Computed values

MoW₂Si₂ [P4/mbm] by DFT (r2SCAN) -> cell volume 142.8 Å³, number of atoms in the cell 10, volume per atom 14.28 Å³
SnZnO2 [P4mm] by r2SCAN+rVV10 -> cell volume (4 atoms) 66.67 Å³